DFT results

r2SCAN+rVV10 gives Y2H2Br3Cl (P3m1) a Cl-site Vzz of 0.18 ×10²¹ V/m², a Cl quadrupolar asymmetry parameter ηQ of 0.00, a Cl NQCC (absolute value) of 0.355 MHz and a highest zero-field quadrupole resonance frequency of the Cl nuclei of 0.177 MHz.
r2SCAN+rVV10 with independent particles and HSE06's gap, at long wavelengths gives K2NiTe2 (Immm) an independent-particle birefringence Δn in the long-wavelength limit of 0.740 and an index of refraction n(λ → ∞) at the independent-particle level of 2.42.
r2SCAN+U gives NaCa3MgFeSi4O14 (P1) an energy above the ground-state hull of 31 meV atom⁻¹ and a crystal density of 3.02 g/cm³.
r2SCAN+U predicts that Bi2FeTiO6 (P1) has a net magnetization of 0.00 μ_B/atom.
r2SCAN with hybrid band edges predicts that a-Sc0.7Si0.3O1.41N0.16 on top of Ge (remark: a learned potential made the glass; this method failed its lab check) has a conduction band lineup (Sc0.7Si0.3O1.41N0.16 measured from Ge) of 2.666 eV and a valence band lineup (Ge measured from Sc0.7Si0.3O1.41N0.16) of 2.61 eV.
HSE06 gives ordered Cd0.8Mg0.2Se (R-3m) (lattice fixed to that of Ca4MgSe5) a computed band gap Eg of 0.63 eV.
r2SCAN+rVV10 predicts that C12H12BBrCdN8 (P4/n) has an average volume per atom of 10.6 Å^3/atom.
r2SCAN+rVV10 gives C2H2N10Rb2 (P21/c) a K/μ of 2.33, a longitudinal wave velocity of 3.66 km/s, a speed of sound (transverse waves) of 1.91 km/s, an average sound velocity of 2.14 km/s, a Debye temperature θD of 274 K and a κL,min of 0.77 W m-1 K-1.